Simulation summary

crystal, symmetry, theory, net magnetization [μB per atom]
KSrCu₂Cl₆, #2, r²SCAN+U+rVV10, 0.10